Calculated properties

Crystal	Space group	Method	Result	measured
tetragonal Sr2IrPt3As4	P-4m2, No. 115	r2SCAN meta-GGA	energy above the convex hull 130 meV per atom; cohesive energy 4.69 eV atom⁻¹; DOS(E_F) 0.66 per eV per atom; unrenormalized Sommerfeld coefficient γ_0 15.5 mJ/(mol K²); calculated density 10.55 g cm⁻³; spin-orbit-corrected formation energy per atom -0.750 eV atom⁻¹	-
trigonal SrThCu2Si2	P-3m1, No. 164	r2SCAN meta-GGA	energy above the convex hull 0.0 meV per atom; cohesive energy 4.72 eV atom⁻¹; DOS(E_F) 0.29 per eV per atom; unrenormalized Sommerfeld coefficient γ_0 4.14 mJ/(mol K²); calculated density 6.50 g cm⁻³; spin-orbit-corrected formation energy per atom -0.579 eV atom⁻¹	-
tetragonal MnRhAsO	P4/nmm, No. 129	r2SCAN+rVV10	energy above the convex hull 125 meV per atom; cohesive energy 4.91 eV atom⁻¹; DOS(E_F) 0.24 per eV per atom; unrenormalized Sommerfeld coefficient γ_0 2.24 mJ/(mol K²); calculated density 6.02 g cm⁻³	-
tetragonal Ba2Sr2Zn	I4/mmm, No. 139	r2SCAN meta-GGA	energy above the convex hull 7 meV per atom; cohesive energy 1.91 eV atom⁻¹; DOS(E_F) 0.85 per eV per atom; unrenormalized Sommerfeld coefficient γ_0 10.00 mJ/(mol K²); calculated density 3.48 g cm⁻³	-
trigonal Hf3ZrAl8	P3m1, No. 156	r2SCAN meta-GGA	energy above the convex hull 1 meV per atom; cohesive energy 4.99 eV atom⁻¹; DOS(E_F) 0.27 per eV per atom; unrenormalized Sommerfeld coefficient γ_0 7.6 mJ/(mol K²); calculated density 6.78 g cm⁻³; spin-orbit-corrected formation energy per atom -0.536 eV atom⁻¹	-
orthorhombic LaSn2	Cmcm, No. 63	r2SCAN meta-GGA	energy above the convex hull 31 meV per atom; cohesive energy 4.18 eV atom⁻¹; DOS(E_F) 0.55 per eV per atom; unrenormalized Sommerfeld coefficient γ_0 3.87 mJ/(mol K²); calculated density 6.88 g cm⁻³; spin-orbit-corrected formation energy per atom -0.700 eV atom⁻¹	-
tetragonal YRuPO	P4/nmm, No. 129	r2SCAN meta-GGA	energy above the convex hull 0.0 meV per atom; cohesive energy 6.40 eV atom⁻¹; DOS(E_F) 0.31 per eV per atom; unrenormalized Sommerfeld coefficient γ_0 2.88 mJ/(mol K²); calculated density 6.31 g cm⁻³	-
orthorhombic Y2ZnAs	Amm2, No. 38	r2SCAN meta-GGA	energy above the convex hull 117 meV per atom; cohesive energy 4.13 eV atom⁻¹; DOS(E_F) 0.46 per eV per atom; unrenormalized Sommerfeld coefficient γ_0 4.32 mJ/(mol K²); calculated density 5.80 g cm⁻³	-
monoclinic Rb4K2Hg2O	C2/m, No. 12	r2SCAN meta-GGA	energy above the convex hull 42 meV per atom; cohesive energy 1.40 eV atom⁻¹; DOS(E_F) 0.51 per eV per atom; unrenormalized Sommerfeld coefficient γ_0 10.89 mJ/(mol K²); calculated density 3.36 g cm⁻³; spin-orbit-corrected formation energy per atom -0.466 eV atom⁻¹	-
Mg2Au	P-62m	r2SCAN meta-GGA	energy above the convex hull 14 meV per atom; cohesive energy 2.78 eV atom⁻¹; DOS(E_F) 0.27 per eV per atom; unrenormalized Sommerfeld coefficient γ_0 1.89 mJ/(mol K²); calculated density 6.94 g cm⁻³; spin-orbit-corrected formation energy per atom -0.514 eV atom⁻¹	-
orthorhombic SrAu2Al	Pnma, No. 62	r2SCAN meta-GGA	energy above the convex hull 45 meV per atom; cohesive energy 3.77 eV atom⁻¹; DOS(E_F) 0.28 per eV per atom; unrenormalized Sommerfeld coefficient γ_0 2.68 mJ/(mol K²); calculated density 9.48 g cm⁻³; spin-orbit-corrected formation energy per atom -0.724 eV atom⁻¹	-
monoclinic HfZrBi4	P2/m, No. 10	r2SCAN+rVV10	energy above the convex hull 147 meV per atom; cohesive energy 3.96 eV atom⁻¹; DOS(E_F) 0.36 per eV per atom; unrenormalized Sommerfeld coefficient γ_0 5.10 mJ/(mol K²); calculated density 10.7 g cm⁻³; spin-orbit-corrected formation energy per atom -0.138 eV atom⁻¹	-
orthorhombic Sr5AuAs2O	Cmc2_1, No. 36	r2SCAN+rVV10	energy above the convex hull 109 meV per atom; cohesive energy 4.03 eV atom⁻¹; DOS(E_F) 0.32 per eV per atom; unrenormalized Sommerfeld coefficient γ_0 6.66 mJ/(mol K²); calculated density 5.40 g cm⁻³; spin-orbit-corrected formation energy per atom -1.530 eV atom⁻¹	-
orthorhombic BaRh2Cu3	Cmcm, No. 63	r2SCAN meta-GGA	energy above the convex hull 38 meV per atom; cohesive energy 4.16 eV atom⁻¹; DOS(E_F) 0.48 per eV per atom; unrenormalized Sommerfeld coefficient γ_0 6.84 mJ/(mol K²); calculated density 8.09 g cm⁻³	-
tetragonal LiSc3Ru2	P4/mmm, No. 123	r2SCAN meta-GGA	energy above the convex hull 18 meV per atom; cohesive energy 4.83 eV atom⁻¹; DOS(E_F) 0.48 per eV per atom; unrenormalized Sommerfeld coefficient γ_0 6.78 mJ/(mol K²); calculated density 5.07 g cm⁻³	-
trigonal V2W3Cr4	P-3m1, No. 164	r2SCAN meta-GGA	energy above the convex hull 119 meV per atom; cohesive energy 5.18 eV atom⁻¹; DOS(E_F) 0.48 per eV per atom; unrenormalized Sommerfeld coefficient γ_0 10.17 mJ/(mol K²); calculated density 11.78 g cm⁻³; spin-orbit-corrected formation energy per atom 0.076 eV atom⁻¹	-
tetragonal Ca2PtBi	P4/mmm, No. 123	r2SCAN+rVV10	energy above the convex hull 144 meV per atom; cohesive energy 4.16 eV atom⁻¹; DOS(E_F) 0.28 per eV per atom; unrenormalized Sommerfeld coefficient γ_0 2.68 mJ/(mol K²); calculated density 8.04 g cm⁻³; spin-orbit-corrected formation energy per atom -0.850 eV atom⁻¹	-
cubic Sr4Pd	Pm-3m, No. 221	r2SCAN meta-GGA	energy above the convex hull 14 meV per atom; cohesive energy 2.54 eV atom⁻¹; DOS(E_F) 0.68 per eV per atom; unrenormalized Sommerfeld coefficient γ_0 8.05 mJ/(mol K²); calculated density 3.33 g cm⁻³	-
rhombohedral Cu6Al	R-3, No. 148	r2SCAN meta-GGA	energy above the convex hull 73 meV per atom; cohesive energy 3.90 eV atom⁻¹; DOS(E_F) 0.32 per eV per atom; unrenormalized Sommerfeld coefficient γ_0 5.18 mJ/(mol K²); calculated density 8.14 g cm⁻³	-
orthorhombic EuIrGe2	Cmcm, No. 63	r2SCAN meta-GGA	energy above the convex hull 0.0 meV per atom; cohesive energy 4.99 eV atom⁻¹; DOS(E_F) 0.73 per eV per atom; unrenormalized Sommerfeld coefficient γ_0 6.88 mJ/(mol K²); calculated density 9.91 g cm⁻³; spin-orbit-corrected formation energy per atom -0.727 eV atom⁻¹	-
orthorhombic Mg3Ga8	Immm, No. 71	r2SCAN meta-GGA	energy above the convex hull 94 meV per atom; cohesive energy 2.57 eV atom⁻¹; DOS(E_F) 0.30 per eV per atom; unrenormalized Sommerfeld coefficient γ_0 7.9 mJ/(mol K²); calculated density 4.90 g cm⁻³	-
monoclinic Pd5S2	C2/c, No. 15	r2SCAN meta-GGA	energy above the convex hull 59 meV per atom; cohesive energy 4.01 eV atom⁻¹; DOS(E_F) 0.54 per eV per atom; unrenormalized Sommerfeld coefficient γ_0 8.96 mJ/(mol K²); calculated density 9.28 g cm⁻³	-
monoclinic Pd4Pt3	C2/m, No. 12	r2SCAN meta-GGA	energy above the convex hull 78 meV per atom; cohesive energy 4.74 eV atom⁻¹; DOS(E_F) 1.32 per eV per atom; unrenormalized Sommerfeld coefficient γ_0 21.70 mJ/(mol K²); calculated density 15.57 g cm⁻³; spin-orbit-corrected formation energy per atom 0.037 eV atom⁻¹	-
tetragonal YFe4Sb2	P4_2/mnm, No. 136	r2SCAN meta-GGA	energy above the convex hull 214 meV per atom; cohesive energy 4.17 eV atom⁻¹; DOS(E_F) 0.55 per eV per atom; unrenormalized Sommerfeld coefficient γ_0 9.03 mJ/(mol K²); calculated density 7.45 g cm⁻³; spin-orbit-corrected formation energy per atom -0.184 eV atom⁻¹	-
hexagonal HfAu2Zn3	P6/mmm, No. 191	r2SCAN meta-GGA	energy above the convex hull 77 meV per atom; cohesive energy 3.20 eV atom⁻¹; DOS(E_F) 0.31 per eV per atom; unrenormalized Sommerfeld coefficient γ_0 4.38 mJ/(mol K²); calculated density 12.78 g cm⁻³; spin-orbit-corrected formation energy per atom -0.283 eV atom⁻¹	-
monoclinic Nb4NiRu5	C2/m, No. 12	r2SCAN meta-GGA	energy above the convex hull 40 meV per atom; cohesive energy 6.44 eV atom⁻¹; DOS(E_F) 0.52 per eV per atom; unrenormalized Sommerfeld coefficient γ_0 12.3 mJ/(mol K²); calculated density 10.27 g cm⁻³	-
monoclinic Mg2Pt2Al3	C2/m, No. 12	r2SCAN meta-GGA	energy above the convex hull 17 meV per atom; cohesive energy 4.48 eV atom⁻¹; DOS(E_F) 0.24 per eV per atom; unrenormalized Sommerfeld coefficient γ_0 3.92 mJ/(mol K²); calculated density 7.19 g cm⁻³; spin-orbit-corrected formation energy per atom -0.820 eV atom⁻¹	-
MgAgAs-type YbPdSb	-	r2SCAN meta-GGA	energy above the convex hull 29 meV per atom; cohesive energy 3.93 eV atom⁻¹; DOS(E_F) 2.14 per eV per atom; unrenormalized Sommerfeld coefficient γ_0 15.15 mJ/(mol K²); calculated density 9.40 g cm⁻³; spin-orbit-corrected formation energy per atom -1.063 eV atom⁻¹	Sommerfeld coefficient 471 mJ/(mol K²) (MgAgAs type)
orthorhombic Hf2CuGa	Amm2, No. 38	r2SCAN meta-GGA	energy above the convex hull 50 meV per atom; cohesive energy 5.22 eV atom⁻¹; DOS(E_F) 0.76 per eV per atom; unrenormalized Sommerfeld coefficient γ_0 7.16 mJ/(mol K²); calculated density 11.52 g cm⁻³; spin-orbit-corrected formation energy per atom -0.354 eV atom⁻¹	-
Ba2PdCu3Ge4	P-4m2	r2SCAN meta-GGA	energy above the convex hull 76 meV per atom; cohesive energy 3.93 eV atom⁻¹; DOS(E_F) 0.48 per eV per atom; unrenormalized Sommerfeld coefficient γ_0 11.4 mJ/(mol K²); calculated density 7.01 g cm⁻³	-
tetragonal HfRh3Al2	P4/mmm, No. 123	r2SCAN meta-GGA	energy above the convex hull 55 meV per atom; cohesive energy 6.04 eV atom⁻¹; DOS(E_F) 0.34 per eV per atom; unrenormalized Sommerfeld coefficient γ_0 4.86 mJ/(mol K²); calculated density 10.32 g cm⁻³; spin-orbit-corrected formation energy per atom -1.062 eV atom⁻¹	-
orthorhombic Sr3Pd2Au2Si4	Immm, No. 71	r2SCAN meta-GGA	energy above the convex hull 0.0 meV per atom; cohesive energy 4.31 eV atom⁻¹; DOS(E_F) 0.48 per eV per atom; unrenormalized Sommerfeld coefficient γ_0 12.4 mJ/(mol K²); calculated density 6.89 g cm⁻³; spin-orbit-corrected formation energy per atom -0.764 eV atom⁻¹	-